Calculations on orthorhombic V6ZnGa [Amm2] with r2SCAN yield a mean Bader atomic volume of vanadium of 12.5 Å3, a mean Bader atomic volume of zinc of 15.7 Å3 and a mean Bader atomic volume of gallium of 17.3 Å3.
With r2SCAN, we obtain for Sr2MnOS3 [P1] a mass per unit volume of 3.54 g cm⁻³, a ΔE vs. competing phases of 60 meV/atom and a cohesive energy of 4.66 eV/atom.
With r²SCAN+rVV10, we obtain for orthorhombic K2CaInSb2 [Ibam] a luminous transmittance of a 10 nm thick film of 50 %, a hyperbolic bandwidth of 0.43 eV and an average imaginary part of the interband relative permittivity (800–2500 nm) of 4.2.
With r2SCAN, we obtain for amorphous B–Mg–O–N (25.1 at.% B, 21.4 at.% Mg, 42.2 at.% O and 11.2 at.% N) (remark: a learned potential made the glass) a static dielectric constant of 7.511.
Calculations on orthorhombic MgHg2Te3 [Cmc21] with MACE-MPA-0 (machine-learned potential) yield a softest optical mode frequency at q = 0 (negative if unstable) of 23.50 cm⁻¹.
With r²SCAN+U, we obtain for monoclinic MnPuF6·3H2O [Cc] a manganese 3d occupation number per atom of 5.1, a band center ε_3d − E_VBM of occupied Mn states of -1.93 eV, a plutonium 6d occupation number per atom of 1.1, a band center ε_6d − E_VBM of occupied Pu states of -5.20 eV, a plutonium 5f occupation number per atom of 4.5 and a band center ε_5f − E_VBM of occupied Pu states of -2.59 eV.
Calculations on monoclinic AgHg2InSe2S2 [Pc] with PBEsol yield a formation energy of -0.29 eV/atom.
Calculations on Ba3SrLu2Bi2O12 [P-4m2] with DD-r²SCANH with spin-orbit coupling yield a theoretical band gap E_g of 4.29 eV.
Calculations on tetragonal Cs2AmF8 [I4/mmm] with r2SCAN yield a net magnetization of 0.27 μB/atom.
Calculations on amorphous GeSeS (atomic ratio Ge:Se:S = 10:76:14) with r²SCAN+rVV10 (remark: a learned potential made the glass) yield a mass density ρ_m of 3.941 g cm⁻³, an elastic modulus of 12.443 GPa, a CN_avg of 2.207, an average bond length d_avg of 2.332 Å and a formation energy per atom of 0.000 eV/atom.
With HSE06, we obtain for monoclinic Cs5USe5 [C2/m] a theoretical band gap E_g of 1.79 eV.
With r²SCAN+rVV10, we obtain for CsBaAs3 [C2/m] an electron band mass of 0.78 mₑ.